Simulation summary

Task: estimate the r2SCAN result for Sc7Au2Te2 in Imm2.
Answer: elastic constant (C44) 38.0 GPa, elastic constant (C55) 46.2 GPa and elastic constant (C66) 58.4 GPa